FeB-type HfSi by r²SCAN -> average linear CTE at 1000 K 8.4 10⁻⁶/K, average linear CTE at 1300 K 8.5 10⁻⁶/K
hexagonal MoSi2 by r²SCAN -> average linear CTE at 1000 K 8.4 10⁻⁶/K, average linear CTE at 1300 K 8.4 10⁻⁶/K
2H-SiC [P63mc] by r²SCAN -> average linear CTE at 100 K 0.2 10⁻⁶/K, average linear CTE at 200 K 1.2 10⁻⁶/K, average linear CTE at 300 K 2.4 10⁻⁶/K, average linear CTE at 400 K 3.3 10⁻⁶/K, average linear CTE at 500 K 3.9 10⁻⁶/K, average linear CTE at 700 K 4.5 10⁻⁶/K [expt.: SiC (α, P63mc): linear thermal expansion coefficient = 4 10⁻⁶/K (ceramic, 298 to 973 K, sintered)]
beta-GaS [P63/mmc] by r2SCAN+rVV10 -> average linear CTE at 1000 K 10.3 10⁻⁶/K, average linear CTE at 1300 K 10.3 10⁻⁶/K